DFT (r2SCAN) gives Mn₄RhPd₃ [Pmmm, orthorhombic] an electrons per atom (filled shells, Mn 3d) of 5.4, a band centre from the Fermi level (filled shells, Mn 3d) of -3.20 eV, an electrons per atom (filled shells, Rh 4d) of 8.5, a band centre from the Fermi level (filled shells, Rh 4d) of -2.21 eV, an electrons per atom (filled shells, Pd 4d) of 9.4 and a band centre from the Fermi level (filled shells, Pd 4d) of -3.23 eV. DFT (r2SCAN) predicts that Li3Pa2US6 [C2/m] has a nearest neighbours (Li–S) of 2.69 Å, a nearest neighbours (Pa–S) of 2.77 Å and a nearest neighbours (U–S) of 2.79 Å. hybrid DFT (HSE06) predicts that Hf₂Zr₂TiN₅ [I4mm, tetragonal] has a density of states within about 0.2 eV of the Fermi level of 0.303 states/eV per atom. r²SCAN+rVV10 predicts that CoTiTe₂ [Cmce, orthorhombic] has a mean Bader basin volume (Co) of 13.1 Å³, a mean Bader basin volume (Ti) of 10.7 Å³ and a mean Bader basin volume (Te) of 33.4 Å³. DFT (r2SCAN) predicts that CoNi₃Si₄ [Pmc2₁, orthorhombic] (-3% biaxial strain in the (001) plane) has a volume of 11.4 Å³/atom. MACE-MPA-0 (machine-learned potential) gives Zn₄BiSe₂Cl [I4/mmm, tetragonal] a bulk modulus of 55 GPa. hybrid DFT (HSE06) predicts that a disordered solid solution of (FeₓGa₁₋ₓ)₂O₃ (x = 0.125) [R-3c, rhombohedral] has a theoretical band gap of 3.74 eV. DFT (r2SCAN) gives Mn₃SiN [Cmcm, orthorhombic] a plasma frequency of 2.11 eV, a rms Fermi velocity of 2.01 ×10⁵ m/s, a resistivity times mean free path of 24.5 ×10⁻¹⁶ Ω m², a lowest plasma frequency of 1.88 eV, a highest plasma frequency of 2.31 eV and a resistivity times mean free path along best axis of 22.6 ×10⁻¹⁶ Ω m².